Q: What does hybrid DFT (HSE06) give for TiZr2Ga2 intermetallic (P4/mbm, tetragonal)?
A: The conventional cell volume (10 atoms) is 189.6 Å³.